Formula, Method, Result
Co2Si(001)/Ca4Bi2O(001), r²SCAN+rVV10, shortest distance across 2.67 Å; interface dipole 1.36 eV
Ti3Al(0001)/Bi2Te3(0001), r²SCAN+rVV10, shortest distance across 2.68 Å
Bi4Si3O12(100)/CaMoO4(001), r²SCAN+rVV10, shortest distance across 2.18 Å
P3121 GaPO4(0001) on P63/mmc MoTe2(0001), r²SCAN+rVV10, shortest distance across 2.78 Å
FePt(100)/La2Hf2O7(110), r²SCAN+rVV10, shortest distance across 2.10 Å; interface dipole 1.62 eV
BiFeO3(11-20)/SnO2(100), r²SCAN+rVV10, shortest distance across 1.96 Å
"Fm-3m Al(100) on I-42d CuInTe2(001), fit 2", r²SCAN+rVV10, shortest distance across 2.51 Å; interface dipole -1.06 eV
Ti4O5(101)/MoSe2(0001), r²SCAN+rVV10, shortest distance across 2.51 Å; interface dipole -1.28 eV
Cs(100)/GaTe(20-1), r²SCAN+rVV10, shortest distance across 3.50 Å; interface dipole -1.89 eV
Fm-3m Co2FeSi(110) on P4mm BaTiO3(110), r²SCAN+rVV10, shortest distance across 1.88 Å; interface dipole 1.22 eV
HfSiS(001)/LaCuOS(001), r²SCAN+rVV10, shortest distance across 2.24 Å; interface dipole 0.33 eV
PtSb(10-11)/BP(100), r²SCAN+rVV10, shortest distance across 1.99 Å; interface dipole 0.244 eV
Sn(100)/SrHfO3(001), r²SCAN+rVV10, shortest distance across 2.19 Å; interface dipole 1.03 eV
Pm-3m Ni3Si(100) on I41/a ZrGeO4(001), r²SCAN+rVV10, shortest distance across 1.91 Å; interface dipole 0.62 eV
TaN(10-10) (P-6m2)/Fe3Al2Si3(001), r²SCAN+rVV10, shortest distance across 1.88 Å; interface dipole 0.91 eV
ScSi(010)/NbFeSb(110), r²SCAN+rVV10, shortest distance across 2.44 Å; interface dipole -1.43 eV
SiO2(110) (I-42d)/Sm2O2Te(101), r²SCAN+rVV10, shortest distance across 1.64 Å
Pbcn W2C(010) on Cmce KO(111), r²SCAN+rVV10, shortest distance across 1.95 Å; interface dipole 3.06 eV
P63/mmc AlTi4N3(0001) on R-3m NaRhO2(0001), r²SCAN+rVV10, shortest distance across 3.39 Å; interface dipole 3.00 eV
ZrN(100)/RuSi(100), r²SCAN+rVV10, shortest distance across 2.11 Å; interface dipole -2.55 eV
Pm-3m TmIn3(100) on P42/mnm MgTa2O6(100), r²SCAN+rVV10, shortest distance across 2.11 Å; interface dipole -1.22 eV
CoPt(100)/InSb(110), r²SCAN+rVV10, shortest distance across 2.61 Å; interface dipole 0.420 eV
TiGe2(001)/Bi2Se3(0001), r²SCAN+rVV10, shortest distance across 2.70 Å; interface dipole -0.38 eV
R-3m Y2C(10-14) on Pnma CaTiO3(001), r²SCAN+rVV10, shortest distance across 2.14 Å; interface dipole -0.75 eV